First-principles data

r2SCAN meta-GGA predicts that HfZrTi2Sb2 (space group I4mm) has a width of the photon-energy interval showing hyperbolic behaviour of 0.00 eV, a CIE 1976 a,b chroma of 6, a lightness L* of 75.6, a CIE a* of 0.00, a yellowness (b*) of 6 and a minimum plasma energy over polarizations of 1.72 eV. r²SCAN+rVV10 predicts that ScInTe3 (space group R3m) (temperature: 300, grain: 1) has a largest principal value of the r2SCAN BTE lattice thermal conductivity tensor at room temperature of 5.86 W m⁻¹ K⁻¹, an isotopically pure average lattice thermal conductivity at room temperature (r2SCAN, BTE) of 4.47 W m⁻¹ K⁻¹, a 4ph scattering rate Γ_4ph normalised by the total rate for heat-carrying modes at room temperature (BTE with r2SCAN force constants) of 11.5 %, a Λ at κ_cum/κ_L = 0.5 (r2SCAN phonon BTE, 300 K) of 43.0 nm, a κ_lat along the a axis at room temperature from the phonon Boltzmann equation in r2SCAN of 5.86 W m⁻¹ K⁻¹ and a κ_lat,b (300 K, BTE, r2SCAN) of 5.86 W m⁻¹ K⁻¹. r2SCAN meta-GGA predicts that CeRhC2 (space group P43) has a R(450 nm) of 45 %, a R(550 nm) of 46 %, a R(633 nm) of 47 % and a R(650 nm) of 48 %. r2SCAN meta-GGA gives Hf2MnAg (space group P4/mmm) an interband contribution to ε_2 at 0.5 eV of 58, an interband contribution to ε_2 at 0.75 eV of 35, an interband contribution to ε_2 at 1 eV of 21, an interband contribution to ε_2 at 1.25 eV of 16, an interband contribution to ε_2 at 1.5 eV of 20 and an interband contribution to ε_2 at 2 eV of 17.